trigonal CdSn3GeTe3Se2 (#156) | r²SCANh | V/N: 30.3 A^3/atom
monoclinic LuNiC2 (lutetium nickel carbide) (#8) | DFT (r2SCAN) | V/N: 11.4 A^3/atom